Simulation summary

compound & space group & case & theory & remark & result \\
\hline
zirconium disulphide & R-3m & S-site F, growth environment most conducive to this defect, lattice site 6c (0, 0, 0.21) & r²SCAN+rVV10 with HSE06 band edges & - & formation energy in the +1 charge state with the Fermi level at the valence band maximum -0.61 eV; formation energy in the 0 charge state with the Fermi level at the valence band maximum 1.01 eV \\
chalcopyrite As$_2$BeSn & - & Sn-site Al, in the growth limit that most favours this defect & r²SCAN with HSE06 band edges & - & formation energy in the 0 charge state with the Fermi level at the valence band maximum 0.48 eV; formation energy in the -1 charge state with the Fermi level at the valence band maximum 0.51 eV \\
AlN & Fm-3m & interstitial Al, in the growth that favours it most & r²SCAN with HSE06 band edges & further charges may be stable & formation energy in the +3 charge state with the Fermi level at the valence band maximum 2.90 eV; formation energy in the +2 charge state with the Fermi level at the valence band maximum 5.98 eV; formation energy in the +1 charge state with the Fermi level at the valence band maximum 10.06 eV; formation energy in the 0 charge state with the Fermi level at the valence band maximum 15.26 eV; formation energy in the -1 charge state with the Fermi level at the valence band maximum 20.34 eV; formation energy in the -2 charge state with the Fermi level at the valence band maximum 26.29 eV \\
alpha-aluminum(III) oxide & - & vacant Al site, in the growth limit that most favours this defect & r²SCAN with HSE06 band edges & further charges may be stable & formation energy in the -2 charge state with the Fermi level at the valence band maximum 9.66 eV; formation energy in the -3 charge state with the Fermi level at the valence band maximum 13.05 eV \\
rubidium samarium oxide (RbSmO$_2$) & R-3m & vacant Sm site, in the growth limit that most favours this defect & r²SCAN with HSE06 band edges & - & formation energy in the +1 charge state with the Fermi level at the valence band maximum 3.98 eV; formation energy in the 0 charge state with the Fermi level at the valence band maximum 4.76 eV; formation energy in the -2 charge state with the Fermi level at the valence band maximum 6.84 eV; formation energy in the -3 charge state with the Fermi level at the valence band maximum 8.73 eV \\
silver cadmium gallium selenide (AgCd$_2$GaSe$_4$) & I-42m & Cd-site Li, in the growth limit that most favours this defect & r²SCAN+rVV10 with HSE06 band edges & - & formation energy in the +1 charge state with the Fermi level at the valence band maximum 1.57 eV; formation energy in the 0 charge state with the Fermi level at the valence band maximum 0.97 eV; formation energy in the -1 charge state with the Fermi level at the valence band maximum 1.03 eV \\
orthorhombic BiSbSe$_3$ & - & Bi-site Tb, in the growth limit that most favours this defect & r²SCAN+rVV10 with HSE06 band edges & - & formation energy in the +2 charge state with the Fermi level at the valence band maximum -0.55 eV; formation energy in the +1 charge state with the Fermi level at the valence band maximum 0.26 eV; formation energy in the 0 charge state with the Fermi level at the valence band maximum 0.24 eV; formation energy in the -1 charge state with the Fermi level at the valence band maximum 1.88 eV; formation energy in the -2 charge state with the Fermi level at the valence band maximum 3.05 eV \\
calcium bismuth gallium oxide (Ca$_2$BiGaO$_6$) & P2$_1$/c & Bi-on-Ga antisite, reservoirs: phases into which the host would decompose & r²SCAN with HSE06 band edges & further charges may be stable & formation energy in the +2 charge state with the Fermi level at the valence band maximum -3.31 eV; formation energy in the 0 charge state with the Fermi level at the valence band maximum 1.66 eV \\
calcium pyroselenite & Pbca & O-site F, growth environment most conducive to this defect, lattice site 8c (0.1, 0.52, 0.18) & r²SCAN with HSE06 band edges & further charges may be stable & formation energy in the +1 charge state with the Fermi level at the valence band maximum -0.89 eV; formation energy in the 0 charge state with the Fermi level at the valence band maximum 1.34 eV; formation energy in the -1 charge state with the Fermi level at the valence band maximum 4.19 eV \\
GeO$_6$S$_2$ & P2$_1$/c & Ge-site Al, in the growth limit that most favours this defect & r²SCAN with HSE06 band edges & further charges may be stable & formation energy in the 0 charge state with the Fermi level at the valence band maximum 1.38 eV; formation energy in the -1 charge state with the Fermi level at the valence band maximum 3.55 eV \\
type-II clathrate germanium & - & Si on a lattice site, under growth conditions most conducive to the defect, on the 8a site at (0.12, 0.12, 0.12) & r²SCAN with HSE06 band edges & - & formation energy in the 0 charge state with the Fermi level at the valence band maximum 0.03 eV \\
Ag$_2$CdSSe$_3$Sn & Cm & H interstitial, in the growth limit that most favours this defect & r²SCAN+rVV10 with HSE06 band edges & - & formation energy in the +1 charge state with the Fermi level at the valence band maximum 0.69 eV; formation energy in the 0 charge state with the Fermi level at the valence band maximum 1.50 eV; formation energy in the -1 charge state with the Fermi level at the valence band maximum 2.73 eV \\
barium zirconium fluoride (BaZr$_2$F$_{10}$) & C2/c & H interstitial, in the growth limit that most favours this defect & r²SCAN with HSE06 band edges & - & formation energy in the +1 charge state with the Fermi level at the valence band maximum -3.81 eV; formation energy in the -1 charge state with the Fermi level at the valence band maximum 8.19 eV \\
β-NaFeO2-type magnesium tin nitride & - & Mg-on-Sn antisite, reservoirs: phases into which the host would decompose & r²SCAN with HSE06 band edges & - & formation energy in the -1 charge state with the Fermi level at the valence band maximum 4.27 eV; formation energy in the -2 charge state with the Fermi level at the valence band maximum 5.72 eV \\
chalcopyrite silver aluminium diselenide & I-42d & Al-site Mg, in the growth limit that most favours this defect & r²SCAN with HSE06 band edges & - & formation energy in the 0 charge state with the Fermi level at the valence band maximum 1.12 eV; formation energy in the -1 charge state with the Fermi level at the valence band maximum 1.30 eV \\
Hf$_3$N$_2$O$_3$ & Cmcm & N-site S, in the growth limit that most favours this defect & r²SCAN with HSE06 band edges & - & formation energy in the 0 charge state with the Fermi level at the valence band maximum 3.33 eV; formation energy in the -1 charge state with the Fermi level at the valence band maximum 6.53 eV; formation energy in the -2 charge state with the Fermi level at the valence band maximum 10.66 eV; formation energy in the -3 charge state with the Fermi level at the valence band maximum 15.07 eV \\